According to r2SCAN+rVV10, AgPb₄O₄Cl (No. 85) has a proportion of oxygen p states at the valence band edge of 57 %.